Simulation summary

Na4P2S7 (Fmm2) by HSE06 => calculated least direct gap 3.45 eV